Simulation summary

compound	space group	theory	r2SCAN Sommerfeld coefficient [mJ/(mol K²)]
C3SiTi4 MAX phase	-	r²SCAN with the coupling to phonons	11.35
Mo2TcGe	P42/mmc	r²SCAN with the coupling to phonons	8.79